Simulation summary

At the DFT (r2SCAN) level, RhMg₃Sc₄ [P4/mmm] shows a conventional cell volume (8 atoms) of 172.7 Å³ and a volume per atom of 21.59 Å³.